ScSbO₄ [#119] by r2SCAN, harmonic, at constant volume → r2SCAN harmonic phonon heat capacity at 298 K 109.2 J/(mol K)
NiB [#62] by DFT (r2SCAN) → formation energy relative to the convex hull 10 meV atom⁻¹, cohesive energy of the solid 5.66 eV per atom, DOS at the Fermi level 0.36 per eV per atom, unenhanced Sommerfeld coefficient γ 1.72 mJ/(mol K²), theoretical density 7.28 g/cc [observed: NiB (Cmcm): density = 7.195 g/cm³ (X-ray)]
Sc₁₀In₃Te₃ [#189] by DFT (r2SCAN) → formation energy relative to the convex hull 35 meV atom⁻¹, cohesive energy of the solid 4.14 eV per atom, DOS at the Fermi level 0.49 per eV per atom, unenhanced Sommerfeld coefficient γ 18.4 mJ/(mol K²), theoretical density 5.27 g/cc, ΔH_f (incl. SOC) -0.741 eV per atom
SnSbSe₃ [#160] by r2SCAN+rVV10 → formation energy relative to the convex hull 49 meV atom⁻¹, cohesive energy of the solid 3.20 eV per atom, DOS at the Fermi level 0.57 per eV per atom, unenhanced Sommerfeld coefficient γ 6.70 mJ/(mol K²), theoretical density 6.01 g/cc, ΔH_f (incl. SOC) -0.316 eV per atom
Ni5Al3 [Cmmm] by PBEsol+DMFT → electronic specific-heat coefficient γ 11.552 mJ/(mol K²)
ordered Mg₃In₁.₅Al₀.₅ [#164] by DFT (r2SCAN) → formation energy relative to the convex hull 94 meV atom⁻¹, cohesive energy of the solid 2.13 eV per atom, DOS at the Fermi level 0.38 per eV per atom, unenhanced Sommerfeld coefficient γ 4.45 mJ/(mol K²), theoretical density 3.81 g/cc
Ba2Ni3Ga5 [Ibam] by DFT (r2SCAN) → formation energy relative to the convex hull 154 meV atom⁻¹, cohesive energy of the solid 3.55 eV per atom, DOS at the Fermi level 0.55 per eV per atom, unenhanced Sommerfeld coefficient γ 13.0 mJ/(mol K²), theoretical density 6.54 g/cc
FePd₅ [#189] by DFT (r2SCAN) → formation energy relative to the convex hull 28 meV atom⁻¹, cohesive energy of the solid 4.30 eV per atom, DOS at the Fermi level 0.64 per eV per atom, unenhanced Sommerfeld coefficient γ 9.00 mJ/(mol K²), theoretical density 11.15 g/cc